Calculated properties

compound	symmetry	method	result
GaInNAs	Cm	PET-MAD-S 1.6 (machine-learned potential)	cell volume (Z = 6) 455.4 Å³; volume per atom 18.98 Å³
CsCl-type CuY	-	r2SCAN	cell volume (2 atoms) 41.55 Å³
GeBiSbSe4	R3m	LDA	unit cell volume (hexagonal axes) 536.0 Å³; number of atoms in the cell 21
MgCu2SiS4	Pc	HSE12s	volume of the unit cell 305.9 Å³; number of atoms in the cell 16; volume per atom 19.12 Å³
WNi3Mg2 intermetallic	P4/mmm	PBEsol	volume of the conventional unit cell (Z = 1) 79.89 Å³
Au2In intermetallic	Fd-3m	optB88-vdW	conventional cell volume 511.4 Å³; number of formula units Z 8; volume per atom 21.31 Å³
cadmium selenide CdSe2	Pbca	r²SCAN+rVV10	unit cell volume 592.6 Å³; number of formula units Z 8
Cs2SiS4	C2/m	PBE	cell volume V 940.3 Å³; number of formula units Z 4
LuSeF	P4/nmm	SevenNet-l3i5 (machine-learned potential)	volume of the unit cell (6 atoms) 102.0 Å³
tantalum niobium carbide Ta3NbC4	Fmmm	PBEsol	unit cell volume (32 atoms) 350.6 Å³
Mo6GeSi	Pm-3	TPSS	conventional cell volume 118.6 Å³; number of atoms in the cell 8
Al3BSb2As2	Pmm2	SCAN	cell volume (Z = 1) 185.8 Å³
Ba3CaSe4	P4/mmm	LDA	unit cell volume 257.8 Å³; number of atoms in the cell 8; volume per atom 32.22 Å³
Cu2SnBi intermetallic	P-6m2	PET-OMat-S (machine-learned potential)	unit cell volume (Z = 1) 82.25 Å³
Fe3Pd4 intermetallic	C2/m	PET-OMat-S (machine-learned potential)	unit cell volume (Z = 2) 197.1 Å³; volume per atom 14.08 Å³
titanium aluminum lead carbide Ti4AlPbC2	P63/mmc	r2SCAN	cell volume (16 atoms) 236.2 Å³